First-principles data

| crystal | space group | case | experiment | method | remark | result |
|---|---|---|---|---|---|---|
| Cs2Li4PSb | Pmm2 | - | - | HSE06 | - | lattice parameter a 4.570 Å; b 7.236 Å; c 6.862 Å; crystal density 3.265 g/cm3; mean nearest-neighbor separation 2.794 Å |
| NiSc2Zn16 | R3m | - | - | r2SCAN | metallic, and in good metals electrons carry most of the heat | Pugh's ratio B/G 2.00; v_l 4.88 km s⁻¹; shear sound velocity 2.67 km s⁻¹; mean sound velocity v_m 2.98 km s⁻¹; Debye temperature θ_D 362 K; minimum lattice thermal conductivity κ_min 0.95 W m⁻¹ K⁻¹ |
| BaO4Pb3 | P-62c | - | - | r2SCAN shifted to the HSE06 gap | - | refractive index at 589 nm (E ⊥ c) 2.40; n_c(589 nm) 2.42 |
| Ga2Al4P5As | P3m1 | -4.5% biaxial strain in the (0001) plane | - | r2SCAN+D3(BJ) | - | strain-induced change in total energy 57.68 meV atom⁻¹; ⟨σ_∥⟩ (tension positive) -10.43 GPa |
| AlRu2Y3 | P4/mmm | - | - | HSE12s+SOC | - | mean atomic volume 20.8 Å³/atom |
| Ba8Pt2RhSb | P2/m | - | - | r2SCAN | - | average net Bader charge per Ba atom 0.96 e; average net Bader charge per Rh atom -1.91 e; average net Bader charge per Pt atom -1.92 e; average net Bader charge per Sb atom -1.93 e |
| Br2IK | P6_3/mmc | - | - | HSE06 | - | mean atomic volume 50.1 Å³/atom |
| NiMnCr2O6 | R3 | - | - | r2SCAN+U | - | phonon cut-off frequency ν_max 683 cm⁻¹; average phonon frequency ⟨ω⟩ 416 cm⁻¹; equivalent Debye temperature for the first phonon frequency moment 799 K; largest gap in the vibrational density of states (VDOS) 18 cm⁻¹; vibrational energy at 0 K 77.5 meV atom⁻¹; c_V(298 K) 0.566 kJ/(kg K) |
| BaFGeIn | P4/nmm | - | - | r2SCAN+rVV10 | - | average frequency weighted by the Ba partial VDOS 92 cm⁻¹; average frequency weighted by the In partial VDOS 107 cm⁻¹; average frequency weighted by the Ge partial VDOS 132 cm⁻¹; average frequency weighted by the F partial VDOS 218 cm⁻¹ |
| AsGaSZn | R3m | temperature: 300 K | - | r2SCAN | - | median phonon mean free path for heat conduction 200 nm; thermal-conductivity-weighted median phonon group velocity 2.8 km s⁻¹; median lifetime of the phonons responsible for heat conduction 69 ps |
| SSeSn3Te | Cm | - | - | MACE-MPA-0 (machine-learned potential) | - | highest Gamma-point phonon wavenumber of the calculated cell 198.2 cm⁻¹ |
| AcCa2LiSe4 | P2/m | - | - | r2SCAN+rVV10 shifted to the HSE06 gap | - | refractive index in the long-wavelength limit 2.31; electronic contribution to the dielectric constant 5.32; refractive index at a wavelength of 589 nm 2.44; long-wavelength Δn 0.041; Δn at 589 nm 0.043; direct-transition absorption onset at α = 1 × 10⁴ cm⁻¹ 3.25 eV |
| CaRuO3 | Pnma | (101) surface | - | r2SCAN | - | E_surf 1.45 J m-2 |
| As4CdSn | Pnma | - | - | HSE06 | - | theoretical band-gap energy 0.07 eV |
| CsCuSe4 | P2_12_12_1 | - | - | r2SCAN+rVV10 | - | zz component of the Cs electric-field-gradient tensor in its principal axis system -4.44 ×10²¹ V/m²; quadrupole asymmetry parameter for cesium 0.59; magnitude of C_Q(Cs) 0.369 MHz; highest ν_NQR(Cs) 0.076 MHz; zz component of the Cu electric-field-gradient tensor in its principal axis system -2.47 ×10²¹ V/m²; quadrupole asymmetry parameter for copper 0.48 |
| C2TiW | P31m | - | - | HSE06 | - | second-order elastic constant C33 530.9 GPa; second-order elastic constant C44 112.5 GPa; polycrystalline Poisson's ratio ν (Hill average) 0.336; polycrystalline longitudinal sound velocity 6.388 km s⁻¹; v_t (polycrystal) 3.176 km s⁻¹; Debye temperature Θ_D from the average sound velocity 475.9 K |
| rock-salt MgSe | - | - | electronic permittivity = 5.9 (rock salt) | HSE06 | - | electronic contribution to the dielectric constant 5.89; lowest Γ-point optical vibrational wavenumber 180 cm⁻¹; max. Gamma-point phonon frequency (incl. LO/TO splitting) 314 cm⁻¹ |
| Am2CeN3 | Immm | - | - | r2SCAN | - | ε′(633 nm) 5.0; imaginary part of the dielectric constant at a wavelength of 633 nm 4.8 |
| Hg2MgMn2Te5 | Cm | - | - | PET-OMat-S (machine-learned potential) | - | lowest zone-center optical phonon frequency (negative if imaginary) 22.25 cm⁻¹ |
| In3Y2 | Fdd2 | - | - | r2SCAN | - | plasma energy ħω_p 2.91 eV; r.m.s. Fermi speed 3.53 ×10⁵ m/s; ρλ 22.2 ×10⁻¹⁶ Ω m²; lowest plasma frequency ω_p 2.27 eV; ω_p,max 3.21 eV; ρλ product along the best axis 17.7 ×10⁻¹⁶ Ω m² |
| AsNbPTa | Pmm2 | -3% biaxial (001) strain at constant perpendicular cell length | - | r2SCAN-L | - | density of states within about 0.2 eV of the Fermi energy 0.119 states/eV per atom; strain-induced change in total energy 48.32 meV atom⁻¹; ⟨σ_∥⟩ (tension positive) -16.11 GPa |
| ordered PtGe0.75Si0.25 | Pm | - | - | r2SCAN | - | average net Bader charge per Pt atom -0.76 e; average net Bader charge per Ge atom 0.62 e; average net Bader charge per Si atom 1.18 e |
| Al3Ge2La3Pt | P-62m | - | - | r2SCAN | - | average net Bader charge per La atom 1.37 e; average net Bader charge per Pt atom -3.26 e; average net Bader charge per Al atom 0.81 e; average net Bader charge per Ge atom -1.65 e |
| Au2BiSr5 | I4/mcm | - | - | r2SCAN | - | rigidity modulus 14.4 GPa; Young's modulus of elasticity 37.3 GPa; Poisson ratio 0.30; crystal density 6.16 g/cm3; bulk modulus 30.0 GPa; A^U 0.36 |